1. ordered Ta0.5Nb0.5C(10-14) (R-3m, #166): DFT-r2SCAN r²SCAN adsorption energy of CO -0.835 eV
2. AgAu5Ga (P4/mmm), (001) surface: DFT-r2SCAN r²SCAN adsorption energy of CO -0.02 eV